DFT results

| Crystal | Space group | Case | Functional | Result | measured |
|---|---|---|---|---|---|
| modified spinel zinc orthosilicate | - | - | HSE06 | calculated electronic band gap 4.2 eV | Zn2SiO4 (willemite, R-3): band gap 5.4 eV |
| TiSn4O10 | P-1 | electrons | r2SCAN with spin–orbit coupling | Seebeck coefficient at 900 K and a carrier concentration of 1e+18 cm⁻³ -725 uV/K; Seebeck coefficient at 900 K and a carrier concentration of 1e+19 cm⁻³ -527 uV/K; Seebeck coefficient at 900 K and a carrier concentration of 1e+20 cm⁻³ -329 uV/K; Seebeck coefficient at 900 K and a carrier concentration of 1e+21 cm⁻³ -136 uV/K | - |
| ordered Zr0.5Ti0.5Fe2 | F-43m | - | r2SCAN | formation enthalpy -0.2 eV/atom | - |
| AlPSiS | P3m1 | - | HSE06+D3(BJ) | average volume per atom 20 A^3/atom | - |
| K3SmAs2S8 | C2/c | - | r2SCAN+rVV10 | sulfur 3p occupation number per atom 4.7; barycentre of the filled part of the S 3p band referenced to the valence band edge Ev -1.89 eV | - |
| LaFe2SiN | Cmcm | - | r2SCAN | ρλ along the worst axis 490 ×10⁻¹⁶ Ω m² | - |
| Li2CuW2O8 | P-1 | - | HSE06 | magnetic moment 0.0 μB/atom | - |
| Na2Pb2TeSe2 | R-3m | - | r2SCAN | magnetic moment 0.0 μB/atom | - |